DFT results

* cubic Co2 Ta1 (Fd-3m): PET-OMat-S (machine-learned potential) cell volume 303.1 Å³, number of atoms in the cell 24
* MgAl2O4 (Imma): HSE06 hybrid DFT unit cell volume 524.2 Å³, number of formula units Z 8